Calculated properties

With r2SCAN meta-GGA, we obtain for CaMgPd in P-62m, No. 189 a heat of formation of -0.59 eV/atom.
Calculations on Ta5Si3N in P63/mcm with DFT (PBEsol) yield a heat of formation of -0.79 eV/atom.
With r2SCAN meta-GGA, we obtain for Ti2TaMoGeSi in Pm (2 + 2 superlattice) a heat of formation of -0.41 eV/atom.
Calculations on a sheet of Co2AsTe2 in P63/mmc (1 layer) with r2SCAN+D3(BJ) yield a heat of formation of -0.12 eV/atom.